r2SCAN+rVV10 with HSE06 band edges run on cubic TiN(100)/cubic Si(110), lattice match 2 (remark: this method failed a lab check: a barrier's change between two metals on one substrate) finished: electron barrier = 0.876 eV, hole barrier = 0.240 eV [measured: TiN on Si: Schottky barrier for electrons 0.55 eV ((100) face, n-type, I-V), Schottky barrier for holes 0.57 eV ((111) face, p-type, I-V)]